Computed values

monoclinic Li$_{3}$Hg$_{2}$SbO$_{6}$ [C2/m] by r2SCAN => mean Bader basin volume (Li) 3.4 Å³, mean Bader basin volume (Hg) 18.0 Å³, mean Bader basin volume (Sb) 8.9 Å³, mean Bader basin volume (O) 14.3 Å³
monoclinic KSr$_{2}$AcSe$_{4}$ [P2/m] by r2SCAN+rVV10 shifted to the HSE06 gap => refractive index at long wavelengths 2.21, electronic permittivity 4.88, refractive index at 589 nm 2.33, birefringence at long wavelengths 0.058, birefringence at 589 nm 0.074, onset of direct absorption at 1 per μm 3.25 eV
CaC2-type LuC$_{2}$ by r2SCAN => interband ε2 (0.5 eV) 1.7, interband ε2 (0.75 eV) 0.50, interband ε2 (1 eV) 0.24, interband ε2 (1.25 eV) 0.15, interband ε2 (1.5 eV) 0.11, interband ε2 (2 eV) 0.08
InAlSi2Se4S2 [I4/mcm], interstitial H by the study of a defect in DD-RSH-CAM (with r2SCAN+rVV10's lattice and size correction) => defect's donor level by DD-RSH-CAM, below the conduction-band bottom 1.29 eV, defect's acceptor level by DD-RSH-CAM, above the valence-band top 1.06 eV, defect's deepest level by DD-RSH-CAM, from the nearer band edge 1.06 eV, formation energy of interstitial H⁺ at the valence-band top, from H2 gas, by DD-RSH-CAM 1.07 eV
brownmillerite Sr$_{2}$In$_{2}$O$_{5}$, ε = +1.6% along [100], all other strain components zero by PBEsol (remark: doubtful) => mean electronic relative permittivity 4.337, long-wavelength refractive index (mean over directions) 2.083
perovskite ErVO$_{3}$ by r2SCAN+U and HSE06 => strongest infrared line 382 cm-1, strongest infrared line's intensity 666 km/mol, total infrared intensity 4836 km/mol
tetragonal Mo$_{4}$IrRhCu$_{2}$ [P4/mmm] by LDA => theoretical band gap 0.00 eV
Ni3IrZn4 [Pmmm] by r2SCAN => interband ε2 (3 eV) 8.7, interband ε2 (5 eV) 9.7
KV4O8 [I4/m], (001) surface, ending in KV4O8 over KV4O8 by r2SCAN => work function 4.43 eV
orthorhombic CdSr$_{2}$RhO$_{5}$ [Immm] by PET-MAD-S 1.6 (machine-learned potential) => volume 14.2 Å³/atom
tetragonal SrRh$_{2}$Al$_{2}$ [P4/nmm] by r2SCAN => electrons per atom (filled shells, Rh 4d) 8.7, band centre from the Fermi level (filled shells, Rh 4d) -2.44 eV, electrons per atom (filled shells, Al 3p) 2.0, band centre from the Fermi level (filled shells, Al 3p) -2.87 eV
tetragonal Rh$_{2}$Ni$_{2}$AsP [P4mm] by HISS => density of states within about 0.4 eV of the Fermi level 0.098 states/eV per atom